Computed values

Crystal	Symmetry	Case	Method	Remark	Result
eta-Mo3Fe3N	Fd-3m	dilute Cu solute	r2SCAN	it replaces Fe	solution enthalpy at the solid solubility limit 0.21 eV; solute misfit volume -0.1 Å³ per solute atom
ScNiSn	P-62m	dilute In dopant	r2SCAN	it replaces Sn	solution enthalpy at the solid solubility limit 0.00 eV; solute misfit volume 0.0 Å³ per solute atom
L12 FePt3	-	dilute Ni dopant	r2SCAN	it replaces Pt	solution enthalpy at the solid solubility limit 0.16 eV; solute misfit volume -4.0 Å³ per solute atom; μ_solute 1.0 μB
B2 ScAu	-	dilute Fe dopant	r2SCAN	it replaces Au	solution enthalpy at the solid solubility limit 0.57 eV; solute misfit volume -5.0 Å³ per solute atom; μ_solute 2.3 μB